Computed values

| formula | symmetry | method | average distance d_avg from C to the 3 nearest atoms [Å] |
|---|---|---|---|
| Y2B3C | Imm2 | r2SCAN | 1.808 |